Ag3ScGeO5 (space group C2/m) by r²SCAN => ΔH_f -1.56 eV per atom
NiTi2N3 (space group C2/m), double counting: fixed, bands: pbesol, kelvin: 600 by PBEsol+DMFT at 600 K with a fixed double counting => magnetic-ion share of the DMFT DOS at the gap edge where that share is smaller (0 if gapless or if a wide band sets the gap) 0.00 %
BaPt2In (space group R-3m) by r²SCAN => lattice parameter along the a axis 4.657 Å, c-axis lattice parameter 16.55 Å, ρ 10.29 g/cc, nearest-neighbor distance averaged over all atoms 2.851 Å
LaBiOTe2 (space group P4/nmm) by r2SCAN+rVV10 => E_exf 30.3 meV Å⁻², exfoliation energy per atom 56 meV/atom, monolayer ionization potential 5.32 eV
Ba3(VO)2(PO4)4 (space group P-1), N replacing O (N_O), Wyckoff 2i, at 0.05 0.48 0.13 in direct coordinates by r2SCAN with HSE06 band edges => ZPL energy for hole capture by the -1 charge state 2.07 eV, relaxation energy for hole capture in charge state -1 1.00 eV, mean phonon energy of the q → q + 1 hole-capture transition with q = -1 71 meV, Huang–Rhys factor S (lower bound, hole capture, q = -1) 14.0, classical NMP hole-capture barrier (initial charge state -1) 0.29 eV, emission peak energy for radiative hole capture in charge state -1 1.07 eV
BaLaCu2As2 (space group P-3m1) by r²SCAN (remark: metallic, and in good metals electrons carry most of the heat) => κ_el at 300 K from the Wiedemann–Franz relation 7.4 W m⁻¹ K⁻¹, Pugh ratio (K/G) 1.62, longitudinal speed of sound 4.49 km s⁻¹, shear wave velocity 2.62 km s⁻¹, average sound velocity 2.90 km s⁻¹, T_D 303 K, minimum lattice thermal conductivity 0.66 W m⁻¹ K⁻¹
YV2Al4 (space group I4/mmm), neutral vanadium vacancy (Vac_V), periodic cell with 28 atoms by optPBE-vdW (remark: doubtful) => electronic density of states near the Fermi level (within about 0.4 eV) 0.715 states/eV per atom, DOS spin polarization near E_F -5.63 %, total magnetic moment per cell 3.608 μ_B, maximum spin magnetic moment on a single atom 1.353 μ_B
TlIn2I3 (space group P-3m1) by r2SCAN+rVV10 => calculated energy band gap 1.21 eV
ScCu2Ge2 (space group P4/nmm) by r²SCAN => principal EFG component V_zz at the Sc site 2.16 ×10²¹ V/m², η of the EFG at Sc 0.00, abs(C_Q) for Sc 11.5 MHz, highest pure quadrupole resonance frequency of scandium 2.46 MHz
In2AlGaS4 (space group Cm) by r²SCAN => electron effective mass m* 0.30 m_e
ScNb (space group Pm-3m), (110) slab by r²SCAN => workfunction 3.71 eV
CuGa15Si16O48 (space group P31m) by r²SCAN => modulus of rigidity 69 GPa, elastic modulus 179 GPa
Y2CoIr3Si4 (space group P-4m2) by r²SCAN => unscreened plasma energy of the conduction electrons 3.97 eV, minimum principal-axis bare plasma energy ħω_p,min 2.35 eV, lowest volume plasmon energy E_p 19.56 eV, Q_LSP (−ε′/ε″) at 633 nm 0.21, solar absorptance of an opaque sample 42 %, T_vis of a 10 nm film 30 %
Y3Ni6Si2 (space group Im-3m) by r²SCAN => L* 84, CIELAB red-green coordinate a* -5, yellowness (b*) 17, C* 18
Ru2Co2Ni (space group P2/m), -1% biaxial strain in the (001) plane by PBEsol+SOC => electronic density of states near the Fermi level (within about 0.2 eV) 1.312 states/eV per atom, maximum spin magnetic moment on a single atom 1.728 μ_B, largest orbital moment magnitude on any atom 0.082 μ_B
MgAl2O4 spinel, (100) slab by r²SCAN => VBM depth below vacuum 6.52 eV
MnFeZn6 (space group P4/mmm) by r²SCAN => normalized volume derivative of the magnetic moment, (V/M)(dM/dV) 0.72, modulus of hydrostatic compression 107 GPa
Hf2CSb (space group P63/mmc) by r²SCAN => K_0 153 GPa
Ti4C3O (space group Cmmm), neutral O vacancy (V_O), O-rich conditions by r²SCAN => E_f 5.17 eV
Zr3Fe8Al (space group R3m) by r²SCAN => volume 14.3 Å³ per atom
SrZrN2 (space group R-3m), (10-14) slab, top layer N, then SrZr by r²SCAN => Δz of surface N (positive away from the slab center) -0.15 Å
Pd2GaAl2 (space group P-3m1) by r²SCAN => L* 78, CIELAB red-green coordinate a* 2, yellowness (b*) 10, C* 10
K2NiF4-type Rb2MgF4 (space group I4/mmm) by r²SCAN => volume 16.2 Å³ per atom
Nb5Bi (space group Cmmm) by r²SCAN (remark: metallic, and in good metals electrons carry most of the heat) => Pugh ratio (K/G) 4.52, longitudinal speed of sound 4.67 km s⁻¹, shear wave velocity 1.93 km s⁻¹, average sound velocity 2.18 km s⁻¹, T_D 243 K, minimum lattice thermal conductivity 0.67 W m⁻¹ K⁻¹